Al16Ga20N36 doped with magnesium
functional: VASP (HSE06 on PBE+U geometries)
energy level above the valence-band maximum (VBM): 0.4691 eV
h⁺ capture barrier: 0.000716 eV
log₁₀ of the hole capture rate constant: -4.76 cm³/s
DLTS signal peak temperature T_p: 191 K

A15 Ta3Sn
functional: r²SCAN
magnetization M: 0.00 μB per atom